SevenNet-0 (machine-learned potential) run on K2Au2SeS3 (Amm2) finished: bulk modulus B = 16 GPa